| crystal | space group | case | method | remark | result |
|---|---|---|---|---|---|
| CeNi(BO3)2 | R-3, no. 148 | - | DFT-HSE06 | - | computed minimum vertical gap between the valence and conduction bands 2.99 eV |
| In5Te | Cm, no. 8 | - | DFT-r2SCAN | - | unscreened free-electron (Drude) plasma energy 5.19 eV; minimum unscreened plasma energy over polarizations 4.16 eV; lowest volume plasmon energy Ep 12.03 eV; plasmonic quality factor −ε1/ε2 at 633 nm 0.74; solar absorptance αs (opaque) 25 %; visible light transmittance of a 10 nm film 16 % |
| P63/mmc PtSn(10-10) on F-43m ZnS(100) | - | - | r2SCAN+rVV10 | - | shortest nearest-neighbor distance across the interface 2.55 Å; interfacial dipole shift 0.00 eV |
| BaMg5Bi4 | P-3m1, no. 164 | - | r2SCAN+rVV10 | without LO-TO splitting | highest optical phonon frequency at Γ 238 cm-1 |
| non-crystalline silicon magnesium lithium oxide (Si0.5Mg0.4Li0.1O1.45) | - | - | r2SCAN+rVV10 | a learned potential made the glass | density ρ 2.61 g/cm³ |
| InGaTe | P3m1, no. 156 | - | vdW-DF3-opt2 | - | near-Fermi-level density of states (DOS, window half-width ≈ 0.2 eV) 0.261 states/eV per atom; mean Fermi velocity ⟨vF⟩ 7.241 10⁵ m/s |
| Ga5Al2 | C2/c, no. 15 | - | DFT-r2SCAN | - | Drude plasma energy ħΩ_p 8.53 eV; RMS Fermi velocity 11.6 ×10⁵ m/s; ρ0 × λ 8.43 ×10⁻¹⁶ Ω m²; lowest plasma frequency ωp 7.41 eV; ωp,max 9.32 eV; ρ × λ (best axis) 7.24 ×10⁻¹⁶ Ω m² |
| K2NaH2F | Cm, no. 8 | +2.4% biaxial strain in (001), no Poisson relaxation | DFT-r2SCAN | - | min. optical phonon freq. at Γ (imag. as negative) -131.3 cm-1; average ε∞ 2.402; directionally averaged long-wavelength refractive index 1.550 |